First-principles data

Zr4InB2S (#187)
functional: SevenNet-0 (machine-learned potential)
lowest zone-center optical phonon frequency (negative if imaginary): 51.99 1/cm

Rb3KNp2Se6 (C2/m)
functional: r²SCAN+rVV10 shifted to the HSE06 gap
computed offset of the absorption onset above the band gap: 0.10 eV
direct-transition absorption onset at α = 10 × 10⁴ cm⁻¹: 2.44 eV
direct contribution to the absorption coefficient at 589 nm: 1.2 per μm
ideal solar cell efficiency for a 0.5 μm thick absorber with direct absorption only: 21.4 %

La2Ga2Sn (#63)
functional: r2SCAN
density of states at the Fermi level with spin-orbit coupling: 0.35 per eV per atom

amorphous Si77Al23 oxynitride with 14% N
functional: r2SCAN
remark: a learned potential made the glass
formation energy: -2.623 eV per atom

Ba3NbAs3O (#62)
functional: r²SCAN+rVV10
occupation n_5p per Ba atom: 6.0
DOS-weighted average of E − E_VBM over occupied Ba 5p states: -12.86 eV
occupation n_4d per Nb atom: 3.7
DOS-weighted average of E − E_VBM over occupied Nb 4d states: -2.55 eV
occupation n_4s per As atom: 1.7
DOS-weighted average of E − E_VBM over occupied As 4s states: -9.33 eV

La3Cu3Bi4 (#220), V_Bi center, growth conditions giving the lowest defect formation energy
functional: r²SCAN+rVV10 with HSE06 band edges
formation energy ΔEf with the Fermi level at the center of the bandgap: 2.30 eV

CaMgSi (#189)
functional: r2SCAN
magnitude of CQ(Mg): 3.74 MHz
highest nuclear quadrupole resonance frequency of magnesium: 1.03 MHz

Na3BiPu2Se6 (#12)
functional: r²SCAN+rVV10
Pu–Se nearest-neighbor distance: 2.93 Å
Bi–Se nearest-neighbor distance: 2.94 Å
Na–Se nearest-neighbor distance: 3.00 Å

MnAlSn (P4/nmm), spins parallel
functional: GAM
remark: doubtful
atomic volume: 18 A^3/atom

LiY(CN2)2 (#60)
functional: r2SCAN
mean Bader charge on lithium atoms: 0.92 e
mean Bader charge on yttrium atoms: 2.23 e
mean Bader charge on carbon atoms: 1.78 e
mean Bader charge on nitrogen atoms: -1.68 e

film of InSe(0001) (P63/mmc) on BaI2(001)
functional: r²SCAN+rVV10
separation work: 0.206 J/m^2
shortest film–substrate distance: 3.60 Å
interface dipole barrier: -0.159 eV

Cu2CdSnTe3.6Se0.4 (I-42m), random alloy
functional: HSE06
computed band-gap energy (incl. SOC): 0.50 eV
computed bandgap bowing coefficient b: 0.36 eV
Eg bowing b including spin-orbit effects: 0.29 eV